crystal, space group, theory, remark, result
Co2NiPd8, C2/m, r2SCAN, -, magnetic moment 7.90 μB per formula unit
LuHf2Pt3SnGeBi, C2221, r2SCAN, -, net magnetic moment 0.00 μB per formula unit
Ti2RhGa, Cmmm, r2SCAN, -, net magnetic moment 0.00 μB/formula unit
TbOF, P4/nmm, LDA, another spin order may be lower, total magnetic moment 6.0 μB/formula unit
SrY2Se4, C2/m, r2SCAN, -, magnetic moment per formula unit 0.00 μB
Li4MoO5, P-1, r2SCAN, -, net magnetisation per formula unit 0.00 Bohr magnetons
B2 ScIr, -, r2SCAN, -, net magnetic moment 0.00 μB/formula unit
Pr2TeO6, P212121, r2SCAN, 4f moments left out, net magnetisation per formula unit 0.00 Bohr magnetons